Li2YScTe4 (Cmmm) / DFT-PBEsol / energy relative to the P2/m ordering 87.92 meV per atom